crystal	space group	theory	volume [Å³/atom]
orthorhombic Mg$_{2}$SnO$_{4}$	#74	r2SCAN+rVV10	11